Crystal	Symmetry	Functional	Remark	Polarization-averaged long-wavelength refractive index
rhombohedral Al3Sc5N8	R-3m, #166	PBEsol	-	3.011
Sr2Sn4TeS5	C2	SOGGA	doubtful	3.537